DFT results

## 4H-SiC(0001)–Al interface
r²SCAN with HSE06 band edges results
remark: this method failed its lab check
electron barrier: 1.49 eV
hole barrier: 1.64 eV
measured: Al on SiC: Schottky barrier for electrons 1.3 eV (300 K, n-type; average where reported values spread); Al on SiC (6H): Schottky barrier for holes 1.36 eV (p-type, photoresponse)